DFT results

crystal & symmetry & case & method & remark & result \\
\hline
orthorhombic MgGaF₅ & #20 & at 600 K & DFT (r2SCAN) & - & a-axis lattice thermal conductivity 2.9 W/mK; lattice thermal conductivity along the b axis 2.8 W/mK; phonon thermal conductivity parallel to c 3.5 W/mK \\
tetragonal FeAl (iron monoaluminide) & #123 & at 300 K & DFT (r2SCAN) & metallic, and in good metals electrons carry most of the heat; the lattice part leaves out scattering by electrons, so may be too high & a-axis lattice thermal conductivity 9.5 W/mK; lattice thermal conductivity along the b axis 9.5 W/mK; phonon thermal conductivity parallel to c 12 W/mK \\
Cd5SeS4 & R3m & at 300 K & r²SCAN+rVV10 & - & a-axis lattice thermal conductivity 6.7 W/mK; lattice thermal conductivity along the b axis 6.7 W/mK; phonon thermal conductivity parallel to c 5.1 W/mK \\
orthorhombic NdScO₃ (neodymium scandate) & #62 & at 300 K & DFT (r2SCAN) & - & lattice thermal conductivity κ_L 5.2 W/mK; isotopically pure lattice thermal conductivity 5.2 W/mK; lattice contribution to the thermal conductivity with 100 nm grains 3.2 W/mK; lattice thermal diffusivity 2.0 mm²/s; volumetric heat capacity at constant volume 2.56 MJ/(m³ K); anharmonic linewidth/frequency (heat-capacity-weighted, %) 2.4 \\
rhombohedral VSiF₆ & #148 & at 600 K & r²SCAN+U & - & lattice thermal conductivity κ_L 4.0 W/mK; isotopically pure lattice thermal conductivity 4.0 W/mK; lattice contribution to the thermal conductivity with 100 nm grains 3.3 W/mK; lattice thermal diffusivity 1.2 mm²/s; volumetric heat capacity at constant volume 3.30 MJ/(m³ K); anharmonic linewidth/frequency (heat-capacity-weighted, %) 3.6 \\
Ba2GeAs2 & P21/c & at 600 K & r²SCAN+rVV10 & - & a-axis lattice thermal conductivity 0.89 W/mK; lattice thermal conductivity along the b axis 0.96 W/mK; phonon thermal conductivity parallel to c 0.95 W/mK \\